K2Li2CeS4 (potassium lithium cerium sulfide) (C2/m) by r2SCAN shifted to the HSE06 gap -> refractive index n for 589 nm light polarised almost normal to the a–b plane 2.19, refractive index for 589 nm light polarised at an angle of 10° to the a-axis 2.39, refractive index along the b axis at 589 nm 2.42